GGA-PBEsol gives GaAlNa2Se4 [I-42m] a unit cell volume of 358.1 Å³ and a number of atoms in the cell of 16.
GGA-PBEsol gives WC-type MoC a unit cell volume of 20.31 Å³ and a number of atoms in the cell of 2.